{"compound": "AlGaRu", "space_group": "I4mm", "method": "r2SCAN", "total spin moment [μB per formula unit]": 0.00}
{"compound": "F₆FeKPd", "space_group": "F-43m", "method": "r²SCAN+U", "total spin moment [μB per formula unit]": 7.00}
{"compound": "Ge₃Se₄", "space_group": "P-1", "method": "r²SCAN+rVV10", "total spin moment [μB per formula unit]": 0.00}
{"compound": "KFeF6", "space_group": "R-3", "method": "PBEsol+SOC", "remark": "another spin order may be lower", "total spin moment [μB per formula unit]": 3.00}
{"compound": "As₂BaCo₂O₈", "space_group": "R-3", "method": "r2SCAN", "remark": "the magnetic order is undecided", "total spin moment [μB per formula unit]": 6.00}
{"compound": "TlRaAlF6", "space_group": "P4/nmm", "method": "r2SCAN", "total spin moment [μB per formula unit]": 0.00}
{"compound": "Ca₂CdS₃", "space_group": "P-3m1", "method": "r²SCAN+rVV10", "total spin moment [μB per formula unit]": 0.00}
{"compound": "CrFeTa₂", "space_group": "P4/mmm", "method": "r2SCAN", "remark": "other calculations of this phase find no net moment", "total spin moment [μB per formula unit]": 0.95}